DFT results

When Y4CoBi (space group P2_1/c, No. 14) is calculated with DFT-r2SCAN, the E_hull is 54 meV atom⁻¹, the E_coh is 4.31 eV per atom, the Fermi-level density of states is 0.41 per eV per atom, the bare Sommerfeld coefficient is 5.76 mJ/(mol K²), the mass density is 6.35 g/cc and the heat of formation with spin-orbit effects included is -0.379 eV per atom.
We ran DFT-r2SCAN on Ca3Pt8Au (space group R3m, No. 160) and found that its E_hull is 3 meV atom⁻¹, its E_coh is 5.40 eV per atom, its Fermi-level density of states is 0.64 per eV per atom, its bare Sommerfeld coefficient is 18.1 mJ/(mol K²), its mass density is 14.26 g/cc and its heat of formation with spin-orbit effects included is -0.781 eV per atom.